Calculations on rhombohedral CuCaF6 in R-3 with HSE06 yield a cell volume V (hexagonal axes) of 336.6 Å³ and a number of formula units Z of 3.